Compound & Symmetry & Theory & Result \\
\hline
Ni$_3$SiP & Pmc2$_1$, no. 26 & r2SCAN & states at the Fermi level per eV per atom of its element (Ni 3d) 0.37; states at the Fermi level per eV per atom of its element (Si 3p) 0.22; states at the Fermi level per eV per atom of its element (P 3p) 0.35 \\
NaCu3MnS4 & P-43m & r2SCAN & states at the Fermi level per eV per atom of its element (Cu 3d) 0.23; states at the Fermi level per eV per atom of its element (Mn 3d) 0.79; states at the Fermi level per eV per atom of its element (S 3p) 0.39 \\
BaLaN$_4$ & C2, no. 5 & r2SCAN & states at the Fermi level per eV per atom of its element (Ba 5d) 0.20; states at the Fermi level per eV per atom of its element (La 5d) 0.25; states at the Fermi level per eV per atom of its element (La 4f) 0.27; states at the Fermi level per eV per atom of its element (N 2p) 0.59 \\
CuAgAuZn$_2$ & Cmcm, no. 63 & r2SCAN & states at the Fermi level per eV per atom of its element (Cu 3d) 0.087; states at the Fermi level per eV per atom of its element (Ag 4d) 0.035; states at the Fermi level per eV per atom of its element (Au 5d) 0.055; states at the Fermi level per eV per atom of its element (Zn 3d) 0.005 \\
W2Rh3Ir3 & P-6m2 & r2SCAN & states at the Fermi level per eV per atom of its element (W 5d) 0.51; states at the Fermi level per eV per atom of its element (Rh 4d) 0.79; states at the Fermi level per eV per atom of its element (Ir 5d) 0.54 \\
Y2CuGa2 & P4/mbm & r2SCAN & states at the Fermi level per eV per atom of its element (Y 4d) 0.92; states at the Fermi level per eV per atom of its element (Cu 3d) 0.12; states at the Fermi level per eV per atom of its element (Ga 4s) 0.025; states at the Fermi level per eV per atom of its element (Ga 4p) 0.37 \\
Y6GaS5 & C2/m & r2SCAN & states at the Fermi level per eV per atom of its element (Y 4d) 0.51; states at the Fermi level per eV per atom of its element (Ga 4s) 0.003; states at the Fermi level per eV per atom of its element (Ga 4p) 0.25; states at the Fermi level per eV per atom of its element (S 3p) 0.063 \\
Sr$_2$Pd$_4$Ge$_3$Si & P$\bar{4}$m2, no. 115 & r2SCAN & states at the Fermi level per eV per atom of its element (Sr 4d) 0.41; states at the Fermi level per eV per atom of its element (Pd 4d) 0.27; states at the Fermi level per eV per atom of its element (Ge 4s) 0.046; states at the Fermi level per eV per atom of its element (Ge 4p) 0.53; states at the Fermi level per eV per atom of its element (Si 3p) 0.42 \\
Ba$_3$Rh$_2$In$_4$ & C2/m, no. 12 & r2SCAN & states at the Fermi level per eV per atom of its element (Ba 5d) 0.59; states at the Fermi level per eV per atom of its element (Rh 4d) 0.55; states at the Fermi level per eV per atom of its element (In 5s) 0.055; states at the Fermi level per eV per atom of its element (In 5p) 0.61 \\
Zr$_4$RhAg & Cmmm, no. 65 & r2SCAN & states at the Fermi level per eV per atom of its element (Zr 4d) 0.49; states at the Fermi level per eV per atom of its element (Rh 4d) 0.36; states at the Fermi level per eV per atom of its element (Ag 4d) 0.051 \\
SrCa7Mn7TiO21 & P1 & r2SCAN+U & states at the Fermi level per eV per atom of its element (Sr 4d) 0.011; states at the Fermi level per eV per atom of its element (Ca 3d) 0.005; states at the Fermi level per eV per atom of its element (Mn 3d) 0.24; states at the Fermi level per eV per atom of its element (Ti 3d) 0.008; states at the Fermi level per eV per atom of its element (O 2p) 0.049 \\
Zr$_4$CuGa & P4/mcc, no. 124 & r2SCAN & states at the Fermi level per eV per atom of its element (Zr 4d) 1.14; states at the Fermi level per eV per atom of its element (Cu 3d) 0.14; states at the Fermi level per eV per atom of its element (Ga 4s) 0.036; states at the Fermi level per eV per atom of its element (Ga 4p) 0.34 \\
Th$_4$P$_3$N$_2$ & C2/m, no. 12 & r2SCAN & states at the Fermi level per eV per atom of its element (Th 6d) 0.42; states at the Fermi level per eV per atom of its element (Th 5f) 0.15; states at the Fermi level per eV per atom of its element (P 3p) 0.066; states at the Fermi level per eV per atom of its element (N 2p) 0.062 \\
Zr$_3$Be$_2$B$_4$ & C2/m, no. 12 & r2SCAN & states at the Fermi level per eV per atom of its element (Zr 4d) 0.56; states at the Fermi level per eV per atom of its element (B 2p) 0.11 \\
La$_2$Zn$_3$Ge$_6$ & Cmcm, no. 63 & r2SCAN & states at the Fermi level per eV per atom of its element (La 5d) 0.41; states at the Fermi level per eV per atom of its element (La 4f) 0.076; states at the Fermi level per eV per atom of its element (Zn 3d) 0.008; states at the Fermi level per eV per atom of its element (Ge 4s) 0.029; states at the Fermi level per eV per atom of its element (Ge 4p) 0.18 \\
Nb3V4Fe2 & P-1 & r2SCAN & states at the Fermi level per eV per atom of its element (Nb 4d) 0.64; states at the Fermi level per eV per atom of its element (V 3d) 0.82; states at the Fermi level per eV per atom of its element (Fe 3d) 0.68 \\